Computed values

| Crystal | Space group | System | Theory | Result |
|---|---|---|---|---|
| tetragonal Sn2HgMgAs4 | No. 82 | - | vdW-DF3-opt2 | atomic volume 29 A^3/atom |
| tetragonal Sn2CdMgP4 | No. 82 | - | r2SCAN+rVV10 | shear modulus G 30 GPa; elastic modulus (E) 78 GPa |
| tetragonal Mo4WNb3 | No. 123 | - | DFT-HSE06 | density of states within about 0.2 eV of the Fermi energy 0.480 states/eV per atom; G_Hill 95.64 GPa; modulus of elasticity (Hill average) 254.8 GPa; c11 456.2 GPa; c12 150.2 GPa; c13 152.4 GPa |
| orthorhombic HfO2 | No. 61 | at 300 K | DFT-r2SCAN | upper cut-off frequency enclosing 50% of the integrated spectral thermal conductivity κ(ω) 76 cm-1; upper cut-off frequency enclosing 90% of the integrated spectral thermal conductivity κ(ω) 254 cm-1 |
| monoclinic SnS2O6F2(001) surface | No. 14 | terminated by O over O, S, F, O, F and Sn | r2SCAN+rVV10 | change in distance of the outermost O atoms from the slab midplane on relaxation -0.68 angstrom |
| orthorhombic ZrK2As2 | No. 72 | - | DFT-HSE06 | calculated Eg (direct) 1.26 eV; calculated band gap in the presence of spin-orbit coupling 1.22 eV |
| monoclinic AgBaAsS3 | No. 12 | - | r2SCAN+rVV10 | electron effective mass along [010] 0.35 m₀; effective mass of electrons at an angle of 6° to the normal of the (100) plane 0.72 m₀; effective electron mass at 6° to the c direction 1.1 m₀ |
| KLiMgO2 | C2/m | (110) surface, 9.5 Å film | DFT-PBEsol | CBM depth below vacuum 1.7 eV |
| orthorhombic In4BSb5 | No. 44 | - | r2SCAN+D4+SOC | enthalpy of formation 0.0 eV per atom |
| rhombohedral Au2Cu2Hf | No. 166 | - | DFT-r2SCAN | Cu quadrupolar coupling constant CQ (absolute value) 2.51 MHz; Cu NQR frequency ν_NQR (highest line) 1.25 MHz |
| orthorhombic TaAlMg2N4 | No. 31 | hole carriers | r2SCAN + spin-orbit coupling | thermoelectric power at 300 K and a carrier density of 1e+18 cm⁻³ 634 μV/K; thermoelectric power at 300 K and a carrier density of 1e+19 cm⁻³ 437 μV/K; thermoelectric power at 300 K and a carrier density of 1e+20 cm⁻³ 252 μV/K; thermoelectric power at 300 K and a carrier density of 1e+21 cm⁻³ 129 μV/K |
| tetragonal BiNb3Ti4 | No. 123 | - | DFT-r2SCAN | closest Ti–Nb contact distance 2.82 angstrom; closest Ti–Bi contact distance 2.94 angstrom |